r²SCAN+rVV10 predicts that Ag2MgSn2Cl8 (P-1) has a ΔH_f of -1.25 eV/atom.